First-principles data

CaYRhGa (Amm2)
functional: r²SCAN
remark: metallic, and in good metals electrons carry most of the heat
bulk modulus divided by modulus of rigidity: 2.76
longitudinal wave speed c$_L$: 4.15 km/s
v$_t$: 2.05 km/s
mean sound speed: 2.30 km/s
θ$_D$: 240 K
minimum phonon thermal conductivity: 0.56 W/(m·K)